Calculations on α-uranyl dihydroxide (at T = 300 K) with r2SCAN+rVV10 yield a lattice thermal conductivity of 7.1 W/(m K), an isotopically pure lattice thermal conductivity of 7.1 W/(m K), a lattice thermal conductivity in 100 nm grains of 5.1 W/(m K), a lattice thermal diffusivity of 2.9 mm²/s and an isochoric heat capacity of 2.44 MJ/(m³ K).